Crystal & Symmetry & Theory & ΔEf [eV atom⁻¹] \\
\hline
KBaTa2O6 & P4/mmm & DFT (r2SCAN) & -3.1 \\